Simulation summary

With r²SCAN, we obtain for interstitial F in ScWN3 (space group R3c) (remark: with one N atom pushed out of its site) a relaxation volume of one F interstitial of 14.7 Å^3.